Calculated properties

* Bi5As4Te (Immm): r2SCAN meta-GGA volume of the conventional unit cell 567.4 Å³, number of atoms in the cell 20
* CoMn3Ni4 (P4/mmm): MEAM (force field) (remark: not the ground state) volume of the conventional unit cell (8 atoms) 92.11 Å³
* sylvite (KCl): DFT-LDA volume of the conventional unit cell (Z = 4) 226.7 Å³
* Cs2Sn2PSb (P3m1): r2SCAN meta-GGA volume of the conventional unit cell 227.1 Å³, number of formula units Z 1, volume per atom 37.85 Å³
* BaAu2SiO3Se (P1): r2SCAN meta-GGA volume of the conventional unit cell 158.5 Å³, number of atoms in the cell 8
* Au5GaP (P4/mmm): AM05 volume of the conventional unit cell 122.7 Å³, number of atoms in the cell 7, volume per atom 17.52 Å³
* BaLaPd2 (P21/m): r2SCAN meta-GGA volume of the conventional unit cell (16 atoms) 449.1 Å³, volume per atom 28.07 Å³
* CoIrPt (I4mm): r2SCAN meta-GGA volume of the conventional unit cell (Z = 2) 81.42 Å³
* ZrNbSi4 (Amm2): SevenNet-0 (machine-learned potential) volume of the conventional unit cell (Z = 2) 192.9 Å³
* TaGe2 (I4/mmm): r²SCAN+rVV10 volume of the conventional unit cell 95.70 Å³, number of formula units Z 2
* HgAs2 (Fmmm): r2SCAN meta-GGA volume of the conventional unit cell (Z = 4) 311.4 Å³, volume per atom 25.95 Å³
* rock-salt CsH (Fm-3m): PBE+D3 volume of the conventional unit cell 257.0 Å³, number of formula units Z 4
* Ba2SrSnO (P4/mmm): SevenNet-0 (machine-learned potential) volume of the conventional unit cell 158.9 Å³, number of formula units Z 1, volume per atom 31.78 Å³
* CdSc2HfO6 (P-6m2): r2SCAN meta-GGA volume of the conventional unit cell 133.3 Å³, number of formula units Z 1
* Rb2MnGeCl6 (Fm-3m): r²SCAN+U volume of the conventional unit cell (Z = 4) 1097 Å³, volume per atom 27.42 Å³
* RbCl2 (I4/mmm): r²SCAN+D3(BJ)-ATM+SOC volume of the conventional unit cell 407.8 Å³, number of formula units Z 4